DFT results

According to r²SCAN, Ag₅Au₂ (No. 139) has a unit-cell volume (Z = 2) of 242.8 Å³.
At the rSCAN level, RbHI₂ (No. 140) shows a volume of the unit cell of 612.7 Å³, a number of formula units Z of 4 and a volume per atom of 38.29 Å³.
According to r²SCAN, Cs₃Sc(PO₄)₂ (No. 164) has a unit-cell volume (Z = 1) of 232.4 Å³.
According to r2SCAN+rVV10, Tl₅O₄F₂ (No. 12) has a unit-cell volume of 410.5 Å³ and a number of atoms in the cell of 22.
At the MACE-MPA-0 (machine-learned potential) level, Sr₄Hf₃TiO₁₁ (No. 6) shows a unit cell volume of 274.5 Å³ and a number of formula units Z of 1.
According to rigid-ion Morse (force field), TiO₂ (No. 154) has a unit cell volume of 172.7 Å³, a number of formula units Z of 3 and a volume per atom of 19.19 Å³.
At the GGA-PBEsol level, BeZn₅S₄Se₂ (No. 156) shows a unit-cell volume of 232.0 Å³, a number of atoms in the cell of 12 and a volume per atom of 19.33 Å³.
According to r²SCAN, ZrCo₂Al (No. 221) has a conventional cell volume of 224.0 Å³, a number of formula units Z of 4 and a volume per atom of 14.00 Å³.
According to SevenNet-l3i5 (machine-learned potential), MgZr₄Zn (No. 123) has a cell volume of 130.9 Å³ and a number of formula units Z of 1.
At the r²SCAN level, InGa2P2As (I-4m2) shows a volume of the unit cell (12 atoms) of 273.9 Å³.
According to r²SCAN, HfRu₅Cu₂ (No. 187) has a volume of the unit cell of 224.2 Å³ and a number of atoms in the cell of 16.
At the HSEsol level, K₂CdSiSe₄ (No. 121) shows a volume of the conventional unit cell (Z = 2) of 500.1 Å³.
According to r2SCAN+rVV10, In5Bi2Te (I4/mcm) has a volume of the conventional unit cell (Z = 4) of 912.0 Å³.
According to r2SCAN+rVV10, NaYSi₂O₄(OH)₄ (No. 5) has a volume of the conventional unit cell (32 atoms) of 298.9 Å³.
At the r²SCAN level, IrWO6 (P21/c) shows a volume of the conventional unit cell of 204.8 Å³ and a number of formula units Z of 2.
According to MS-B86bl, Mg₂Pt₅As₂ (No. 123) has a volume of the unit cell of 148.7 Å³, a number of formula units Z of 1 and a volume per atom of 16.52 Å³.